First-principles data

Within DFT-r2SCAN, Ti3Ta3Si4 (space group Amm2) is found to have an elastic constant (C44) of 137 GPa, an elastic constant (C55) of 137 GPa and an elastic constant (C66) of 137 GPa.
Sc4GeSe3 (space group Cmmm) was studied in DFT-r2SCAN, where its elastic constant (C44) equals 43.0 GPa, its elastic constant (C55) equals 81.2 GPa and its elastic constant (C66) equals 41.5 GPa.
ZnTiSiO5 (space group Cc) was studied in DFT-r2SCAN, where its elastic constant (C11) equals 169 GPa, its elastic constant (C12) equals 123 GPa, its elastic constant (C13) equals 86.1 GPa, its elastic constant (C22) equals 282 GPa, its elastic constant (C23) equals 100 GPa and its elastic constant (C33) equals 177 GPa.
BaSrRhZn (space group R3m) was studied in r2SCAN+rVV10, where its elastic constant (C11) equals 57.9 GPa, its elastic constant (C12) equals 32.9 GPa, its elastic constant (C13) equals 8.7 GPa, its elastic constant (C33) equals 28.4 GPa, its elastic constant (C44) equals 3.7 GPa and its elastic constant (C14) equals 1.3 GPa.